Within r2SCAN, indium aluminum phosphide (InAl₂P₃) [Cc, No. 9] is found to have a calculated direct band gap of 2.15 eV.
Within HSE06, scandium zirconium oxide (Sc₂Zr₂O₇) [C2/m, No. 12] is found to have a calculated direct band gap of 5.97 eV and a calculated band gap including spin-orbit coupling of 5.95 eV.